r2SCAN+rVV10 gives Hg4MgS4Se (R3m) a cell volume (hexagonal axes) of 769.3 Å³ and a number of formula units Z of 3.